First-principles data

compound  space group  functional  result
ScMgAu  Pnma  DFT (r2SCAN)  electrons per atom (filled shells, Sc 3d) 2.1; band centre from the Fermi level (filled shells, Sc 3d) -1.89 eV; electrons per atom (filled shells, Au 5d) 9.6; band centre from the Fermi level (filled shells, Au 5d) -5.17 eV
PdAlIrO6  P-31c  DFT (r2SCAN)  electrons per atom (filled shells, O 2p) 4.9; band centre from the Fermi level (filled shells, O 2p) -4.14 eV
LiSrBS3  Pnma  DFT (r2SCAN)  electrons per atom (filled shells, B 2p) 2.4; electrons per atom (filled shells, S 3p) 4.9; band centre from the valence band top (filled shells, S 3p) -2.09 eV
Sc4BBr2Cl3  C2/m  DFT (r2SCAN)  electrons per atom (filled shells, Sc 3d) 1.7; band centre from the Fermi level (filled shells, Sc 3d) -2.72 eV; electrons per atom (filled shells, B 2p) 2.8; band centre from the Fermi level (filled shells, B 2p) -1.84 eV; electrons per atom (filled shells, Br 4p) 5.4; band centre from the Fermi level (filled shells, Br 4p) -5.73 eV
BiRh3O6  Cmmm  DFT (r2SCAN)  electrons per atom (filled shells, O 2p) 4.9; band centre from the Fermi level (filled shells, O 2p) -5.08 eV
LaPt3Al5  Pnma  DFT (r2SCAN)  electrons per atom (filled shells, Al 3p) 2.1; band centre from the Fermi level (filled shells, Al 3p) -3.88 eV
BaMn3Fe3O11  Cmcm  r2SCAN+U  electrons per atom (filled shells, O 2p) 5.1; band centre from the valence band top (filled shells, O 2p) -3.81 eV
Ba2CuZnSn2  P-6m2  DFT (r2SCAN)  electrons per atom (filled shells, Sn 5s) 1.7; band centre from the Fermi level (filled shells, Sn 5s) -6.86 eV; electrons per atom (filled shells, Sn 5p) 4.0; band centre from the Fermi level (filled shells, Sn 5p) -1.41 eV
Fe6RhIr3  P21/m  DFT (r2SCAN)  electrons per atom (filled shells, Fe 3d) 6.5; band centre from the Fermi level (filled shells, Fe 3d) -3.55 eV; electrons per atom (filled shells, Rh 4d) 8.4; band centre from the Fermi level (filled shells, Rh 4d) -3.36 eV; electrons per atom (filled shells, Ir 5d) 8.1; band centre from the Fermi level (filled shells, Ir 5d) -3.47 eV
La4FeO8  Cmmm  r2SCAN+U  electrons per atom (filled shells, La 5d) 1.1; band centre from the valence band top (filled shells, La 5d) -2.31 eV; electrons per atom (filled shells, La 4f) 0.2; band centre from the valence band top (filled shells, La 4f) -1.48 eV; electrons per atom (filled shells, Fe 3d) 5.6; band centre from the valence band top (filled shells, Fe 3d) -5.23 eV
1T-Sc2CCl2  -  r2SCAN+rVV10  electrons per atom (filled shells, Sc 3d) 1.7; electrons per atom (filled shells, C 2p) 3.6; band centre from the valence band top (filled shells, C 2p) -0.94 eV; electrons per atom (filled shells, Cl 3p) 5.4; band centre from the valence band top (filled shells, Cl 3p) -3.79 eV
NiPtHfO6  P42nm  r2SCAN+U  electrons per atom (filled shells, Ni 3d) 8.1; band centre from the valence band top (filled shells, Ni 3d) -2.95 eV; electrons per atom (filled shells, Pt 5d) 7.2; band centre from the valence band top (filled shells, Pt 5d) -4.95 eV; electrons per atom (filled shells, Hf 5d) 1.6; band centre from the valence band top (filled shells, Hf 5d) -3.82 eV
C34H35N3O2  P1  r2SCAN+rVV10  electrons per atom (filled shells, C 2p) 2.8; band centre from the valence band top (filled shells, C 2p) -4.86 eV; electrons per atom (filled shells, H 1s) 0.7; band centre from the valence band top (filled shells, H 1s) -5.53 eV; electrons per atom (filled shells, O 2p) 4.6; band centre from the valence band top (filled shells, O 2p) -3.50 eV
RhTi3Se6  R-3  DFT (r2SCAN)  electrons per atom (filled shells, Rh 4d) 8.1; band centre from the Fermi level (filled shells, Rh 4d) -2.81 eV; electrons per atom (filled shells, Ti 3d) 2.8; band centre from the Fermi level (filled shells, Ti 3d) -2.82 eV; electrons per atom (filled shells, Se 4p) 4.5; band centre from the Fermi level (filled shells, Se 4p) -3.83 eV
C13H11NOS  P21  r2SCAN+rVV10  electrons per atom (filled shells, N 2p) 3.6; band centre from the valence band top (filled shells, N 2p) -5.98 eV; electrons per atom (filled shells, S 3p) 3.7; band centre from the valence band top (filled shells, S 3p) -3.18 eV
YbAgS2  I41/amd  DFT (r2SCAN)  electrons per atom (filled shells, Ag 4d) 9.8; band centre from the Fermi level (filled shells, Ag 4d) -3.54 eV; electrons per atom (filled shells, Yb 5d) 1.9; electrons per atom (filled shells, Yb 4f) 13.3; band centre from the Fermi level (filled shells, Yb 4f) -1.26 eV; electrons per atom (filled shells, S 3p) 4.7